Simulation summary

[r²SCAN+rVV10] monolayer WSSe (S side down) on RuO2(110): energy per unit area to separate the interface into unrelaxed slabs = 0.401 J/m², interlayer distance = 2.37 Å, work function Φ of the contact = 5.46 eV, ΔE_vac on adding the sheet = -0.750 eV
[DFT-r2SCAN] SrRhCuH6 in P312: E(VB) − E(VB−1) = 0.00 eV
[DFT-HSE06] NaCaUCl6 in P-31c, No. 163: calculated smallest valence-to-conduction band separation at the same k-point = 3.16 eV
[PBEsol+DMFT] Rb2AgRhF6 in Fm-3m, No. 225: largest persistent d-electron local moment in the paramagnet = 0.017 μB, largest instantaneous d-shell moment m_inst = 0.824 μB
[DFT-r2SCAN] LuOs2Al10 in Cmcm: Vzz at the Lu nucleus = -4.90 ×10²¹ V/m², EFG asymmetry parameter η at the Lu site = 0.87, magnitude of the Lu quadrupole coupling constant = 414 MHz, max. NQR freq. (Lu) = 81.4 MHz
[DFT-r2SCAN] uranyl chloride in Pnma, No. 62: G = 17.1 GPa, Young's modulus E = 42.5 GPa, Poisson's ratio = 0.25, mass density = 5.25 g/cm3, bulk modulus −V(∂P/∂V) = 23.7 GPa, universal anisotropy index A^U = 1.9; vs lab value: density = 5.28 g/cm³
[r²SCAN+rVV10] Fr6Cl5 in C2/m, No. 12: energy above the ground-state hull = 63 meV/atom, mass density = 4.69 g/cm3, formation energy with SOC = -1.999 eV/atom
[WC] Rh5NiIn6 in P2/m, No. 10, neutral In vacancy defect (v_In) (next to 6 In, 1 Ni and 7 Rh), 24-atom cell: density of states N(E) averaged over approximately EF ± 0.4 eV = 0.422 states/eV per atom
[r²SCAN+U] Cu3Mo4O12 in R-3, No. 148: Nv at 300 K = 9.7e+19 cm⁻³, spacing between the uppermost valence band and the next one of like spin = 0.00 eV, energy separation between the spin-up and spin-down valence-band maxima = 0.51 eV
[r²SCAN+rVV10] CsY(SeO3)Cl2 in P21/c, No. 14: m* of holes at 6° from the normal to (100) = 8.5 m0, m* of holes at 6° from the c-axis = 14 m0, hole mass along the b-axis = 14 m0
[DFT-r2SCAN] NiRhSn4 in P4/mmm, No. 123: volume per atom = 20.6 Å3/atom
[DFT-r2SCAN] SrMg2Zn in Cmcm: Bader volume averaged over Sr sites = 23.1 Å3, Bader volume averaged over Mg sites = 18.2 Å3, Bader volume averaged over Zn sites = 47.6 Å3
[DFT-r2SCAN] SrCaYBiO6 in P-4n2: volume per atom = 14.5 Å3/atom
[r²SCAN with spin–orbit coupling] Ni2PdCu in P4/mmm, No. 123: magnetocrystalline anisotropy constant = -0.95 MJ/m³, MCA energy = -0.14 meV per magnetic atom, spin part of the magnetisation = 0.40 T
[DFT-r2SCAN] Sc8Zr2In in C2/m, No. 12: mass density = 4.13 g/cm3
[r²SCAN+rVV10] 1T-vanadium disulfide in P-3m1, No. 164: 3d-projected local density of states at the Fermi level per eV per vanadium atom = 0.38, 3p-projected local density of states at the Fermi level per eV per sulfur atom = 0.031